DFT results

Within r²SCAN, ZnBe₃O₄ in I4̄2m, No. 121 is found to have a unit-cell volume of 127.2 Å³, a number of formula units Z of 2 and a volume per atom of 7.950 Å³.
Within r²SCAN, Ta7C in P-1 is found to have a unit cell volume (Z = 6) of 795.8 Å³.
MgCdIn₄O₈ in F4̄3m, No. 216 was studied in MACE-MPA-0+D3(BJ) (machine-learned potential), where its unit cell volume equals 759.7 Å³, its number of formula units Z equals 4 and its volume per atom equals 13.57 Å³.
Li₃PS₄ in P4̄3m, No. 215 was studied in SevenNet-0 (machine-learned potential), where its unit cell volume equals 214.6 Å³ and its number of atoms in the cell equals 8.